We ran DFT-r2SCAN on Pr<sub>4</sub>OsTl (F-43m) and found that its Fermi velocity is 2.47 10⁵ m/s.